{"compound": "monoclinic ScSe2", "space_group": "C2/m, monoclinic", "system": "mobile holes (h⁺)", "method": "HSE06 with spin–orbit coupling", "thermoelectric power (TEP) at 900 K with doping of 1e+18 per cubic centimetre [μV/K]": 469, "thermoelectric power (TEP) at 900 K with doping of 1e+19 per cubic centimetre [μV/K]": 400, "thermoelectric power (TEP) at 900 K with doping of 1e+20 per cubic centimetre [μV/K]": 219, "thermoelectric power (TEP) at 900 K with doping of 1e+21 per cubic centimetre [μV/K]": 104}
{"compound": "tetragonal CoMo", "space_group": "P4/mmm, tetragonal", "system": "under biaxial strain of +1% in the (001) plane", "method": "PBEsol", "calculated energy gap [eV]": 0.0}
{"compound": "orthorhombic Al4Pd2SrBa", "space_group": "Amm2, orthorhombic", "method": "r²SCAN", "average Ba Bader charge [e]": 1.16, "average Sr Bader charge [e]": 1.36, "average Pd Bader charge [e]": -2.93, "average Al Bader charge [e]": 0.84}
{"compound": "monoclinic RhMgF6", "space_group": "C2/m, monoclinic", "method": "HSE06", "calculated energy gap [eV]": 2.2}